Computed values

- Rb₃Pr₃ZrS₈ (R3̄m): r²SCAN+rVV10 shifted to the HSE06 gap index of refraction at 589 nm for light polarized perpendicular to the c-axis 2.42, refractive index for 589 nm light polarised parallel to the c-axis 2.20
- Ba₂PaN₃ (C2/m): r²SCAN shifted to the HSE06 gap real part of the refractive index at 589 nm with the electric field 35° off the a axis 2.94, refractive index n_b at 589 nm 2.97, refractive index at 589 nm at 17° to the c axis 3.10